DFT results

C6H4Cl2MnN2 (space group P2_1/c) by r²SCAN+rVV10 -> cell volume V (Z = 4) 858.0 Å³
AlBN2 (space group P-6m2) by SevenNet-l3i5+D3(BJ) (machine-learned potential) -> cell volume V (Z = 1) 47.52 Å³, volume per atom 11.88 Å³
Sr2Ca2S3O (space group Imm2) by DFT-PBEsol -> cell volume V 360.4 Å³, number of atoms in the cell 16
NbW5 (space group Cmmm) by DFT (r2SCAN) -> cell volume V (12 atoms) 194.2 Å³
ordered CrSBr0.5Cl0.5 (space group P3m1) by r²SCAN+rVV10 -> cell volume V (6 atoms) 122.3 Å³, volume per atom 20.39 Å³
BeCu2 (space group Fd-3m) by PET-OMat-S (machine-learned potential) -> cell volume V 288.9 Å³, number of atoms in the cell 24
Cd3STe2 (space group P6_3mc) by PET-OMAD-S (machine-learned potential) -> cell volume V 370.7 Å³, number of formula units Z 2
L10 TiGa (space group P4/mmm) by DFT-PBEsol -> cell volume V (2 atoms) 30.16 Å³, volume per atom 15.08 Å³
SnGePb12 (space group R3m) by AM05 -> cell volume V (hexagonal axes) 1706 Å³, number of formula units Z 3
BeHgZn2S4 (space group R3m) by hybrid DFT (HSE06) -> cell volume V (hexagonal axes, Z = 3) 476.2 Å³
NaMoIn2F6 (space group I4/mmm) by MACE-MPA-0 (machine-learned potential) -> cell volume V 361.5 Å³, number of atoms in the cell 20, volume per atom 18.08 Å³
Ti5Mn4Fe (space group P4/mmm) by DFT-PBEsol -> cell volume V (10 atoms) 126.3 Å³
alpha-BaZr(PO4)2 (space group C2/m) by r²SCAN+rVV10 -> cell volume V 352.8 Å³, number of formula units Z 2
Ge4SSeTe2 (space group Pmm2) by PET-MAD-S 1.6 (machine-learned potential) -> cell volume V 199.7 Å³, number of formula units Z 1
Mg2Zn8Se2TeS7 (space group Pm) by DFT (r2SCAN) -> cell volume V 432.2 Å³, number of formula units Z 1
Mg2Cu (space group Fddd) by DFT (r2SCAN) -> cell volume V 848.1 Å³, number of formula units Z 16, volume per atom 17.67 Å³
Zr3Au (space group P4/mmm) by DFT-PBEsol -> cell volume V 83.18 Å³, number of atoms in the cell 4, volume per atom 20.79 Å³
MgAu2SiS4 (space group Pmn2_1) by PBE+D3(BJ) -> cell volume V (16 atoms) 333.0 Å³, volume per atom 20.81 Å³
rhombohedral Sb (space group R-3m) by DFT (LDA) -> cell volume V (hexagonal axes) 178.0 Å³, number of atoms in the cell 6, volume per atom 29.66 Å³
tetragonal perovskite strontium stannate by PBEsol+D3(BJ) -> cell volume V 260.9 Å³, number of formula units Z 4
AgCu7 (space group P2/m) by EAM (force field) -> cell volume V (Z = 1) 102.0 Å³
Ir3Zn (space group Pmmm) by rev-vdW-DF2 -> cell volume V (Z = 1) 56.88 Å³
chromium(II) chloride (space group P2_1/c) by r²SCAN+rVV10 -> cell volume V (Z = 2) 136.0 Å³
Li2Ga2TiGeO8 (space group R3) by DFT (r2SCAN) -> cell volume V (hexagonal axes, 126 atoms) 1605 Å³